formula  space group  case  theory  remark  result
RhZr2As  #11  -  DFT-r2SCAN  -  mean Bader charge (Zr) 1.59 e; mean Bader charge (Rh) -1.75 e; mean Bader charge (As) -1.43 e
AuBO3  #14  -  r²SCAN+rVV10  -  nearest neighbours (B–O) 1.35 Å; nearest neighbours (Au–O) 1.98 Å
Sn7CoLa3(104)  #38  non-spin-polarized  r²SCAN+rVV10  -  surface energy 1.01 J/m²
AuPdVTa  #99  -  DFT-r2SCAN  -  sizes of spin moments (with spin-orbit coupling, V) 1.54 μB
FeH2P2O7  C2/c  -  DFT-HSE06  -  computed least direct gap 4.33 eV
rhodochrosite (MnCO3)  -  -  r²SCAN+U  -  isochoric specific heat at 298 K 0.685 J/(g K)
AlLi3GeO5  #33  -  DFT-r2SCAN  -  net moment 0.00 μB per atom
Ag3Al  Pm-3m  no spin  DFT-r2SCAN  -  volume 16.6 Å³ per atom
ScAuBaS3  #11  -  r²SCAN shifted to the HSE06 gap  -  computed onset above band gap 0.04 eV; onset of direct absorption at 10 per μm 2.78 eV; direct absorption at 589 nm 3.7 per μm; efficiency of an ideal solar cell 0.5 μm thick by direct absorption 15.2 %
ordered PbZr0.5Ti0.5O3  #160  nickel interstitial  DD-RSH-CAM  further charges may be stable  mean phonon energy (hole capture at charge +1) 52 meV
Ga2Al3N5  Imm2  at 20 GPa  DFT-r2SCAN  -  lowest optical phonon at the zone centre (negative if imaginary) 132.9 cm⁻¹; mean lattice thermal conductivity at 300 K 153.1 W/(m K); mean lattice thermal conductivity at 300 K with a single isotope of each element 165.3 W/(m K)
Sn2LaCa  #38  -  DFT-r2SCAN  -  colour CIELAB (L*) 72; colour CIELAB (a*) 3; colour CIELAB (b*) -6; colour CIELAB (C*) 7
Ti3SiC  #221  same cell size and shape as Ti3GaC  PET-OMat-S (machine-learned potential)  -  lowest optical phonon at the zone centre (negative if imaginary) 115.8 cm⁻¹
Nb2Ti3C4  #12  -  r²SCAN, with independent particles  -  film's extinction coefficient k at 193 nm 2.27; film's refractive index n at 193 nm 2.02
Ga3Co4Cr  #123  at a pressure of 16 GPa  DFT-HSE06  -  computed band gap 0.00 eV
MnGe2F6  #14  -  r²SCAN+U shifted to the HSE06 gap  -  onset of direct absorption at 1 per μm 5.33 eV; computed onset above band gap 0.13 eV; onset of direct absorption at 10 per μm 5.70 eV; direct absorption at 589 nm 0.00 per μm; efficiency of an ideal solar cell 0.5 μm thick by direct absorption 0.0 %
ZnCu2SiTe2Se2  #42  -  DFT-r2SCAN  -  energy above hull 48 meV/atom; cohesive energy 3.27 eV/atom; density 5.53 g/cm³; formation energy with spin-orbit coupling -0.327 eV/atom
WO2F  #15  temperature: 300, grain: 50, mass of: F, mass: 1.0  Boltzmann equation in r²SCAN+U, with F's mass set to 1  -  mean width of the phonons, as a share of their frequency, at 300 K by the Boltzmann equation in r2SCAN+U, with one element's mass changed 1.83 %; share of the lattice thermal conductivity that is tunnelling between modes at 300 K by the Boltzmann equation in r2SCAN+U, with one element's mass changed 2.01 %; share of the heat-carrying phonons' scattering that is by four-phonon collisions at 300 K by the Boltzmann equation in r2SCAN+U, with one element's mass changed 10.2 %; free path beyond which half of the heat is carried at 300 K by the Boltzmann equation in r2SCAN+U, with one element's mass changed 24.3 nm
Mn2P4O13  #14  -  r²SCAN+U  -  energy of formation -2.33 eV per atom
Hf3SSe5  #157  -  DFT (LDA)  doubtful: the gap is so narrow that the bands may be inverted  hole mass (harmonic mean over directions) 0.389 m_e
CaB2C6  #42  -  r²SCAN+rVV10  -  density 2.18 g/cm³; energy above competing phases 47 meV/atom; cohesive energy 6.99 eV/atom
ScCoSm2O6  #14  substitutional magnesium impurity at the scandium site  r²SCAN with HSE06 band edges  further charges may be stable  zero phonon line (electron capture at charge 0) 3.65 eV; relaxation energy (electron capture at charge 0) 0.60 eV; mean phonon energy (electron capture at charge 0) 74 meV; lower bound on the Huang Rhys factor (electron capture at charge 0) 8.0; classical barrier to nonradiative capture (electron capture at charge 0) 3.90 eV; emission peak if radiative (electron capture at charge 0) 3.05 eV
ScTaO4  Pnc2  -  DFT-HSE06  -  computed smallest direct gap 5.293 eV
Au2PtCa5  #55  -  DFT-r2SCAN  -  colour CIELAB (L*) 85; colour CIELAB (a*) 0.00; colour CIELAB (b*) 5; colour CIELAB (C*) 5
CsTl  Fddd  -  DFT-r2SCAN  -  energy of formation -0.21 eV per atom
LiNbO3-type TiMgO3  #161  +2.25% axial strain in the [1-100] direction  DFT-PBEsol  -  hole mass (harmonic mean over directions) 1.971 m_e; energy relative to the unstrained cell 3.693 meV/atom; uniaxial stress, positive in tension 5.105 GPa
Zn2YbAs2  #164  neutral ytterbium-site vacancy, vs. pure elements, 30 atoms/cell  rSCAN  doubtful: it includes the strain energy of another functional's geometry  defect formation energy 4.65 eV
TaCu2TlS4  #40  -  DFT-r2SCAN  -  largest electrons' part of the Pockels coefficient 2.86 pm/V
ScZrRuCo  F-43m  on the lattice of ScZrRuIr  DFT-PBEsol  doubtful  mean Fermi velocity 3.454 10⁵ m/s
Y2Mg  Cmcm  -  DFT-r2SCAN  -  computed band gap 0.00 eV
PtNb8Se20  C2/m  -  DFT-HSE06  -  sizes of the largest moments within atomic spheres (Nb) 0.41 μB
CuAgBaSe2  #67  -  r²SCAN+rVV10  elastically unstable  elastic constant (C44) 28.3 GPa; elastic constant (C55) 27.2 GPa; elastic constant (C66) -10.8 GPa